| Crystal | Space group | Functional | Remark | Result |
|---|---|---|---|---|
| tetragonal BaGaPtZn2 | I4mm, No. 107 | BLYP | - | unit cell volume (10 atoms) 238.8 Å³ |
| orthorhombic Ag2BaO4Sn | I222, No. 23 | DFT (r2SCAN) | - | cell volume (Z = 2) 265.9 Å³ |
| Cu2Fe3S10 | P1 | DFT (r2SCAN) | - | volume of the unit cell 858.0 Å³; number of formula units Z 4 |
| tetragonal Cs2MgSnTe4 | I-42m, No. 121 | PET-MAD-S 1.6 (machine-learned potential) | - | conventional cell volume 638.3 Å³; number of atoms in the cell 16 |
| orthorhombic Ba3Ga3Ge2 | Cmcm, No. 63 | DFT (r2SCAN) | - | volume of the conventional unit cell 944.0 Å³; number of atoms in the cell 32 |
| rhombohedral AgF3 | R-3c, No. 167 | PET-OMAD-S (machine-learned potential) | - | cell volume V (hexagonal axes) 381.2 Å³; number of formula units Z 6 |
| trigonal MnS2Se2W | P-3m1, No. 164 | rev-vdW-DF2 | - | cell volume (Z = 1) 112.5 Å³ |
| tetragonal Cu2HfMg | P4/mmm, No. 123 | DFT (r2SCAN) | - | unit cell volume (Z = 1) 64.95 Å³; volume per atom 16.24 Å³ |
| Bi2Sb2SeTe5 | Cm | rev-vdW-DF2 | doubtful: it relaxed to a cell whose proportions differ from the given one's by over 8% | cell volume V 653.3 Å³; number of formula units Z 2; volume per atom 32.67 Å³ |
| tetragonal As2BaCo2 | I4/mmm, No. 139 | DFT (PBEsol) | - | cell volume (Z = 2) 186.5 Å³ |
| orthorhombic HfO8Zr3 | Amm2, No. 38 | SevenNet-0 (machine-learned potential) | - | cell volume V 278.9 Å³; number of formula units Z 2 |
| tetragonal N8Si5Sn | I-4, No. 82 | vdW-DF3-opt2 | - | cell volume V 295.7 Å³; number of formula units Z 2 |
| Mo2SnS6 | P-3m1 | r²SCAN+rVV10 | - | conventional cell volume (9 atoms) 175.8 Å³ |
| cubic Mn8N | Fm-3m, No. 225 | DFT (PBEsol) | doubtful | unit cell volume (Z = 4) 363.1 Å³ |
| orthorhombic AgPt3 | Cmmm, No. 65 | DFT-LDA | - | volume of the conventional unit cell (8 atoms) 120.1 Å³ |
| rhombohedral Ag5Pd3 | R-3m, No. 166 | r²SCAN+rVV10 | - | unit cell volume (hexagonal axes) 383.0 Å³; number of atoms in the cell 24; volume per atom 15.96 Å³ |